First-principles data

DFT-PBEsol run on MgZrSi2O7 (space group C2) finished: energy of formation = -3.1 eV/atom
PET-OMAD-S (machine-learned potential) run on B2 MgTl (space group Pm-3m, no. 221) finished: energy of formation = -0.1 eV/atom; vs expt.: formation enthalpy -12 kcal/mol (298 K)
r²SCAN with HSE06 band edges run on orthorhombic GeMg2O4 (space group Imma, no. 74), Li at the Mg position (Li_Mg), site 4e at 0 0.25 0.64 (remark: further charges may be stable) finished: emission width at 300 K (electron capture at charge 0) = 0.76 eV
r²SCAN+U+rVV10 run on trigonal Ni3O5Sn (space group P-31m, no. 162) finished: energy of formation = -1.2 eV/atom
DFT (r2SCAN) run on trigonal Co3Hf2Sc (space group P-3m1, no. 164) finished: calculated band gap with spin-orbit coupling = 0.00 eV
DFT (r2SCAN) run on trigonal CdIO6Y (space group P-31c, no. 163) finished: energy of formation = -1.5 eV/atom
DFT (r2SCAN) run on monoclinic Pd5Se(001) slab (space group C2/m, no. 12), outermost layer a half layer of Se, subsurface Pd finished: surface energy = 1.1 J/m2
DFT (r2SCAN) run on orthorhombic Ni3Si2 (space group Fdd2, no. 43) finished: calculated band gap = 0.0 eV
DFT (r2SCAN) run on hexagonal Al2La (space group P6/mmm, no. 191) finished: volume = 26 Å³/atom
r²SCAN+U run on triclinic FeO24P6V5 (space group P1, no. 1) finished: other spins edge below the valence band top = 0.08 eV, other spins edge above the conduction band bottom = 0.04 eV
DFT (r2SCAN) run on tetragonal Al4Fe3Mn (space group I4/mmm, no. 139) finished: bulk modulus = 117 GPa
r²SCAN with HSE06 band edges run on Sr3Ga4O9 (space group P-1), Sr on Ga's site, site 2i at 0.25 0.75 0.44 finished: unpaired electrons (charge +2) = 1, unpaired electrons (charge +1) = 0.00, unpaired electrons (charge 0) = 1, unpaired electrons (charge -1) = 0.00
DFT (r2SCAN) run on hexagonal N2TaTi (space group P63/mmc, no. 194) finished: shear modulus = 190 GPa, Young's modulus = 474 GPa
DFT (r2SCAN) run on monoclinic CdH6Na4 (space group Cc, no. 9) finished: mean Bader basin volume (Na) = 10.9 Å³, mean Bader basin volume (Cd) = 25.8 Å³, mean Bader basin volume (H) = 18.1 Å³
r²SCAN+rVV10 run on La7ZnCl12 (space group R-3) finished: energy above hull = 76 meV/atom, cohesive energy = 4.62 eV/atom, density = 4.04 g/cm³
DFT (r2SCAN) run on MnP-type PRu finished: volume = 13 Å³/atom